Simulation summary

At the r²SCAN+U level, WMoO4 (Cmmm) (remark: without scattering by spins) shows a BTE-calculated LTC along the a axis at 300 K using r2SCAN+U of 25.72 W/m·K, a lattice contribution to the thermal conductivity along b at 300 K (Peierls–Boltzmann equation, r2SCAN with a Hubbard U correction) of 27.41 W/m·K, a lattice thermal conductivity along the c axis at 300 K (BTE, r2SCAN+U) of 66.48 W/m·K, a maximum directional κL at 300 K from the r2SCAN+U phonon Boltzmann transport equation of 66.48 W/m·K and a r2SCAN+U BTE mean phonon thermal conductivity at 300 K neglecting phonon-isotope scattering of 41.15 W/m·K.